| formula | space group | method | volume of the unit cell [Å³] | number of formula units Z |
|---|---|---|---|---|
| Ge2TeSe3 | Cmm2 | r2SCAN+rVV10 | 333.5 | 2 |